{"formula": "AgSb", "sg": "Cmcm", "xc": "r2SCAN+rVV10", "colour CIELAB (L*)": 87, "colour CIELAB (a*)": 0.00, "colour CIELAB (b*)": 4, "colour CIELAB (C*)": 4}
{"formula": "ScAlSi", "sg": "P-62m", "xc": "r²SCAN", "colour CIELAB (L*)": 79, "colour CIELAB (a*)": 1, "colour CIELAB (b*)": 1, "colour CIELAB (C*)": 2}